At the MACE-MPA-0 (machine-learned potential) level, ordered Mg0.5Cd0.5O (space group #6) shows a unit cell volume of 174.4 Å³ and a number of atoms in the cell of 12.

According to PBE+D3(BJ), PbO (lead(II) oxide) (space group #31) has a unit cell volume (4 atoms) of 75.86 Å³ and a volume per atom of 18.96 Å³.

At the r²SCAN level, SrPt6B2 (space group #191) shows a unit cell volume of 151.0 Å³ and a number of formula units Z of 1.

At the r²SCAN level, fergusonite dysprosium niobate shows a unit cell volume (Z = 4) of 297.0 Å³.